CuGePS in R3m, #160, p-type carriers by HSE06 with spin–orbit coupling → highest power factor over relaxation time (300 K) 9.5 ×10¹⁰ W/(m K² s), highest power factor over relaxation time (600 K) 24 ×10¹⁰ W/(m K² s), highest power factor over relaxation time (900 K) 42 ×10¹⁰ W/(m K² s)
MnSn2I6 in P-31m by r2SCAN+U+rVV10 → bulk modulus 16 GPa
Al2CO in I-42d, #122 by r2SCAN shifted to the HSE06 gap → refractive index at long wavelengths 2.21, electronic permittivity 4.89, refractive index at 589 nm 2.30, birefringence at long wavelengths 0.033, birefringence at 589 nm 0.044, Abbe number 19; vs experiment: Al2CO (hexagonal, P63mc): refractive index = 2.11 (at 589 nm, in the basal plane)
Cu2Si in Cmmm, #65 by DFT (r2SCAN) → interband ε2 (0.5 eV) 42, interband ε2 (0.75 eV) 51, interband ε2 (1 eV) 45, interband ε2 (1.25 eV) 36, interband ε2 (1.5 eV) 25, interband ε2 (2 eV) 16